Computed values

Calculations on pyrostilpnite (Ag3SbS3) with r2SCAN yield a vibrational entropy (50 K) of 65.8 J/(mol K), a vibrational entropy (100 K) of 134.4 J/(mol K), a vibrational entropy (200 K) of 230.3 J/(mol K), a vibrational entropy (298 K) of 294.0 J/(mol K), a vibrational entropy (600 K) of 412.3 J/(mol K) and a vibrational entropy (1000 K) of 500.5 J/(mol K). When Ag3SbS3 (R3c) is measured, the standard entropy is 309.2 J/(mol K) (298 K, EMF).

With r2SCAN+U+rVV10, we obtain for Rb3V2Br9 (#194) a vibrational entropy (50 K) of 147 J/(mol K), a vibrational entropy (100 K) of 312 J/(mol K), a vibrational entropy (200 K) of 524 J/(mol K), a vibrational entropy (298 K) of 657 J/(mol K), a vibrational entropy (600 K) of 897 J/(mol K) and a vibrational entropy (1000 K) of 1075 J/(mol K).

Calculations on NdMg12 (#139) with r2SCAN yield a vibrational entropy (50 K) of 34 J/(mol K), a vibrational entropy (100 K) of 129 J/(mol K), a vibrational entropy (200 K) of 296 J/(mol K), a vibrational entropy (298 K) of 413 J/(mol K), a vibrational entropy (600 K) of 632 J/(mol K) and a vibrational entropy (1000 K) of 796 J/(mol K).

Calculations on Sr2MgGe2O7 (#113) with r2SCAN yield a vibrational entropy (50 K) of 24 J/(mol K), a vibrational entropy (100 K) of 78 J/(mol K), a vibrational entropy (200 K) of 180 J/(mol K), a vibrational entropy (298 K) of 263 J/(mol K), a vibrational entropy (600 K) of 440 J/(mol K) and a vibrational entropy (1000 K) of 584 J/(mol K).

With r2SCAN+U, we obtain for CaTaWO6 (#102) a vibrational entropy (50 K) of 10.8 J/(mol K), a vibrational entropy (100 K) of 42.3 J/(mol K), a vibrational entropy (200 K) of 112.5 J/(mol K), a vibrational entropy (298 K) of 173.7 J/(mol K), a vibrational entropy (600 K) of 307.8 J/(mol K) and a vibrational entropy (1000 K) of 416.7 J/(mol K).

With r2SCAN, we obtain for orthorhombic KSCN a vibrational entropy (50 K) of 16.8 J/(mol K), a vibrational entropy (100 K) of 47.6 J/(mol K), a vibrational entropy (200 K) of 90.8 J/(mol K), a vibrational entropy (298 K) of 120.4 J/(mol K), a vibrational entropy (600 K) of 178.8 J/(mol K) and a vibrational entropy (1000 K) of 225.6 J/(mol K). Measurements on KSCN (Pbcm) find a standard entropy of 124.26 J/(mol K) (298 K).

Calculations on CsNiI3 (P63/mmc) with r2SCAN+U+rVV10 yield a vibrational entropy (50 K) of 63.0 J/(mol K), a vibrational entropy (100 K) of 130.5 J/(mol K), a vibrational entropy (200 K) of 211.0 J/(mol K), a vibrational entropy (298 K) of 259.5 J/(mol K), a vibrational entropy (600 K) of 346.0 J/(mol K) and a vibrational entropy (1000 K) of 409.5 J/(mol K).

With r2SCAN, we obtain for CaSnV2O8 (#12) a vibrational entropy (50 K) of 17 J/(mol K), a vibrational entropy (100 K) of 59 J/(mol K), a vibrational entropy (200 K) of 151 J/(mol K), a vibrational entropy (298 K) of 230 J/(mol K), a vibrational entropy (600 K) of 403 J/(mol K) and a vibrational entropy (1000 K) of 546 J/(mol K).

With r2SCAN, we obtain for Al5As3S3 (Pmm2) a vibrational entropy (50 K) of 24 J/(mol K), a vibrational entropy (100 K) of 81 J/(mol K), a vibrational entropy (200 K) of 192 J/(mol K), a vibrational entropy (298 K) of 280 J/(mol K), a vibrational entropy (600 K) of 458 J/(mol K) and a vibrational entropy (1000 K) of 594 J/(mol K).

With r2SCAN, we obtain for Ca2SnO4 (Pbam) a vibrational entropy (50 K) of 4.9 J/(mol K), a vibrational entropy (100 K) of 25.9 J/(mol K), a vibrational entropy (200 K) of 81.2 J/(mol K), a vibrational entropy (298 K) of 131.6 J/(mol K), a vibrational entropy (600 K) of 238.7 J/(mol K) and a vibrational entropy (1000 K) of 324.8 J/(mol K). Measurements on it find a standard entropy of 128.3 J/(mol K) (298 K).

With r2SCAN, we obtain for CaHg2 (#191) a vibrational entropy (50 K) of 37.8 J/(mol K), a vibrational entropy (100 K) of 76.5 J/(mol K), a vibrational entropy (200 K) of 123.9 J/(mol K), a vibrational entropy (298 K) of 153.0 J/(mol K), a vibrational entropy (600 K) of 204.9 J/(mol K) and a vibrational entropy (1000 K) of 243.0 J/(mol K).

With r2SCAN, we obtain for BaPt2P3 (#14) a vibrational entropy (50 K) of 31.8 J/(mol K), a vibrational entropy (100 K) of 75.0 J/(mol K), a vibrational entropy (200 K) of 143.4 J/(mol K), a vibrational entropy (298 K) of 193.2 J/(mol K), a vibrational entropy (600 K) of 291.0 J/(mol K) and a vibrational entropy (1000 K) of 366.0 J/(mol K).